Calculated properties

[r²SCAN+rVV10] trigonal In3Hf4C2Cl2 (P-3m1, trigonal): largest minus smallest principal plasma frequency = 4.07 eV